DFT results

crystal & space group & case & theory & theoretical bandgap [eV] & expt. \\
\hline
cubic Li$_7$Zn & Fm$\bar{3}$m, no. 225 & - & PBEsol+SOC & 0.0 & - \\
orthorhombic Br$_2$Cr$_2$OTe & Pmmn, no. 59 & under 1 GPa & HSE06 hybrid DFT & 0.0 & - \\
rhombohedral Bi$_2$Te$_3$ & R3m, no. 160 & - & GW (G0W0 from r2SCAN) & 0.8 & Bi2Te3 (R-3m): band gap = 0.13 eV (298 K) \\
tetragonal Cu$_2$FeNi$_9$ & P4/mmm, no. 123 & - & HSE06 hybrid DFT & 0.0 & - \\
monoclinic AsS$_2$ & C2/m, no. 12 & - & HSE06 hybrid DFT & 1.6 & - \\
Gd2WO6 & P212121 & - & HSE06 hybrid DFT & 5.0 & - \\
tetragonal AlNi$_4$PPd & P4/mmm, no. 123 & - & rVV10 & 0.0 & - \\
Ni3TeO6-type FeMn$_2$O$_6$W & - & - & PBE0 & 3.0 & - \\